crystal, symmetry, functional, remark, result
La16Al7N12, P-3m1, DFT-LDA, -, unit cell volume (Z = 1) 680.4 Å³
zinc-blende gallium phosphide, -, GFN1-xTB (tight binding), -, volume of the conventional unit cell 180.3 Å³; number of atoms in the cell 8
Y4Co3Pt, P4/mmm, r²SCAN, doubtful, conventional cell volume 159.9 Å³; number of atoms in the cell 8
InGaBSb₃, "P3m1, trigonal", GGA-PBEsol, -, conventional cell volume (6 atoms) 160.6 Å³
calcium magnesium oxide, "P4/nmm, tetragonal", PBEsol+D3(BJ), -, unit cell volume 99.25 Å³; number of formula units Z 2
Cu₂SnCl₆, "R3, rhombohedral", r2SCAN+D3(BJ), -, volume of the conventional unit cell (hexagonal axes) 617.3 Å³; number of atoms in the cell 27; volume per atom 22.86 Å³
BaPt₃Si, "P4mm, tetragonal", r²SCAN, -, unit cell volume 98.65 Å³; number of atoms in the cell 5
YTeF, "R3̄m, rhombohedral", r²SCAN, -, unit-cell volume (hexagonal axes) 440.5 Å³; number of formula units Z 6